DFT results

When Ca2AgZn3Sn4 in P-4m2, tetragonal is calculated with r2SCAN meta-GGA, the average interband contribution to Im(ε) in the 800–2500 nm range is 20.

When Sc3Pu(BO3)4 in C2, monoclinic is calculated with r2SCAN shifted to the HSE06 gap, the refractive index at 589 nm for light polarized at 52° to a is 1.75, the refractive index along the b axis at 589 nm is 1.80 and the n at 589 nm along the indicatrix axis 29° from the crystallographic c axis is 1.82.

When Rb2NaIrBr6 in P-3m1 is calculated with r2SCAN+rVV10, the E_hull is 7 meV per atom, the cohesive energy is 3.24 eV/atom, the crystal density is 4.57 g/cm3 and the energy of formation including the spin-orbit interaction is -1.313 eV/atom.

When Fe4Au in I4/m, tetragonal is calculated with r2SCAN meta-GGA, the closest Fe–Fe contact distance is 2.50 Å and the nearest-neighbour bond length d(Fe–Au) is 2.66 Å.

When VSe in P6_3/mmc, hexagonal (at 600 K) is calculated with r2SCAN meta-GGA, the 50% thermal conductivity accumulation frequency is 107 cm-1 and the 90% thermal conductivity accumulation frequency is 172 cm-1.

When Li2Ba4Cd3As6 in Cmcm, orthorhombic is calculated with r2SCAN+rVV10, the closest As–As contact distance is 2.50 Å, the nearest-neighbour bond length d(Li–As) is 2.57 Å, the nearest-neighbour bond length d(Cd–As) is 2.71 Å and the nearest-neighbour bond length d(Ba–As) is 3.27 Å.

When W2CoRh5 in Amm2, orthorhombic is calculated with r2SCAN + spin-orbit coupling, the magnetocrystalline anisotropy coefficient is 0.40 MJ/m³, the E_MAE is 0.27 meV per magnetic atom and the net spin magnetization is 0.18 T.

We ran MACE-MPA-0 (machine-learned potential) on Cu4ZnCdSi2S4Se4 in P1, triclinic (+1% uniaxial strain along [010]) and found that its average volume per atom is 20.9 Å3/atom.

We ran rigid-ion Morse (force field) on TiSn2O6 in P-31m, trigonal (P-31m order with 67% unlike pairs) and found that its average volume per atom is 11.3 Å3/atom.

When AgTcCl5 in P-1, triclinic is calculated with r2SCAN+rVV10, the E_hull is 53 meV per atom, the cohesive energy is 3.24 eV/atom and the crystal density is 3.54 g/cm3.

We ran r2SCAN meta-GGA on NaGaS2 in P-3m1, trigonal and found that its electron effective mass m* is 0.46 m_e.

When RbNa2Mn3(P2O7)2Cl in C2/c, monoclinic is calculated with r2SCAN+U, the modulus of elasticity in shear is 35.2 GPa, the elastic modulus is 88.8 GPa, the Poisson's ratio is 0.26, the crystal density is 3.37 g/cm3, the inverse volume compressibility is 59.0 GPa and the elastic anisotropy index Aᵁ is 0.44.

When a γ-Li3PO4(101)/zircon-type NbBO4(100) junction is calculated with r2SCAN+rVV10, the interface separation energy is 1.32 J m⁻², the minimum distance across the interface d_min is 1.79 Å and the interface dipole is -1.19 eV.

When SrPdF6 in Fm-3m, cubic (+3% biaxial strain in the (001) plane) is calculated with r2SCAN+D3(BJ), the lowest ω_opt(Γ) (< 0 if imaginary) is 13.50 cm-1, the average electronic part of the relative permittivity is 2.121, the long-wavelength refractive index n_∞ averaged over polarisation directions is 1.456 and the double refraction (n_e − n_o) is 0.004.

When a neutral N-on-P antisite (next to 4 Al) in In2Al2NP3 in P3m1 (32-atom cell, from the pure elements) is calculated with DFT (PBEsol), the formation energy is -0.04 eV.

When S-site N in Sc2SeS2 in Immm, orthorhombic (in the growth that favours it most) is calculated with r2SCAN with HSE06 band edges, the formation energy with the Fermi level at midgap is 1.17 eV.

When Cs5IO6 in C2/m is calculated with HSE06 hybrid DFT, the theoretical lowest direct bandgap is 3.12 eV, the theoretical fundamental gap including spin–orbit effects is 3.10 eV and the theoretical direct gap E_g,dir with spin-orbit coupling included is 3.12 eV.

When Sc2SbS in R-3m, rhombohedral is calculated with SOGGA, the ΔE_f is -1.43 eV/atom.

When LiGaTiO4 in Imma is calculated with r2SCANh, the average volume per atom is 9.8 Å3/atom.

When Hf3Ti4Fe16Cu in P-43m, cubic (double counting: fixed, bands: r2scan, kelvin: 600) is calculated with r2SCAN+DMFT at 600 K with a fixed double counting, paramagnetic, the energy gap from paramagnetic DMFT is 0.0 eV, the largest long-time local moment (z component, paramagnetic DMFT) is 0.82 μ_B and the largest equal-time local moment ⟨m_z²⟩^(1/2) from dynamical mean-field theory (DMFT) is 1.96 μ_B.

We ran DFT (PBEsol) on NbVO5 in P4/nmm, tetragonal (+1% uniaxial strain along [001]) and found that its average volume per atom is 13.4 Å3/atom.

When orthorhombic perovskite NaZnF3 is calculated with r2SCAN meta-GGA, the splitting of the top two valence bands is 0.00 eV.

When Ba6ZnRu2O12 in C2/m, monoclinic is calculated with r2SCAN meta-GGA, the Ru quadrupolar coupling magnitude is 36.5 MHz and the highest Ru NQR frequency is 10.8 MHz.

When a face-centered cubic Pd(111)/A15 W(100) junction, fit 4 is calculated with r2SCAN+rVV10, the interface separation energy is 5.38 J m⁻², the minimum distance across the interface d_min is 2.46 Å and the Φ(Pd) − Φ(W) is 0.160 eV.